{"formula": "Ba2Bi2O7", "sg": "Imma", "case": "Sr_Ba (site 2 of 2), substitution level 1/8", "xc": "HSE06", "calculated largest gap near E_F [eV]": 1.531, "calculated E_LUMO − E_HOMO [eV]": 1.531}
{"formula": "Li2Mg2Ni2IrO8", "sg": "Cmm2", "xc": "r²SCAN+U", "calculated smallest direct gap [eV]": 0.41}
{"formula": "Fe9O10", "sg": "P-1", "case": "transition: Curie", "xc": "HSE06 fit to orders", "Curie-Weiss temperature from HSE06 energy mapping [K]": 21}
{"formula": "BaGa2Se4", "sg": "Cccm", "case": "(011)-oriented surface, top layer 2 Se, then BaGa2, from the bulk band edges", "xc": "r²SCAN+rVV10", "E_vac − E_CBM [eV]": 3.90}
{"formula": "BaSnS3", "sg": "C2/m", "xc": "SevenNet-l3i5 (machine-learned potential)", "volume per atom [A^3/atom]": 26.8}
{"formula": "Cs2ZrI4Br2", "sg": "C2/m", "xc": "r²SCAN+rVV10", "CBM effective mass [m_e]": 2.00}
{"formula": "La2Ni8P", "sg": "Amm2", "xc": "r2SCAN", "PDOS(E_F) of lanthanum 5d orbitals per eV per atom of La": 0.34, "PDOS(E_F) of lanthanum 4f orbitals per eV per atom of La": 0.045, "PDOS(E_F) of nickel 3d orbitals per eV per atom of Ni": 0.64, "PDOS(E_F) of phosphorus 3p orbitals per eV per atom of P": 0.30}
{"formula": "calcium ferrite-type NaTi2O4", "xc": "r²SCAN+U", "principal EFG component V_zz at the Na site [×10²¹ V/m²]": -0.44, "η_Q(Na)": 0.38, "Na quadrupolar coupling constant C_Q (absolute value) [MHz]": 1.10, "highest Na NQR frequency [MHz]": 0.563}